Computed values

tetragonal Cs2Ba4CuZn4Ge4Si25 (space group #82) | r²SCAN | volume: 22 Å³/atom
hexagonal NpI3 (space group #176) | PBEsol+U (remark: not the ground state) | volume: 37 Å³/atom